DFT results

Sr2Ag2Al3 (C2/m)
functional: r2SCAN meta-GGA
shear modulus: 29.6 GPa
Young's modulus: 74.9 GPa
Poisson ratio: 0.27
density: 4.65 g/cm³
hydrostatic bulk modulus: 52.1 GPa
universal anisotropy index: 0.76

Al4Pt3Co (R3), P = 4.5 GPa
functional: r2SCAN meta-GGA
lowest optical phonon at the zone centre (negative if imaginary): 102.5 cm⁻¹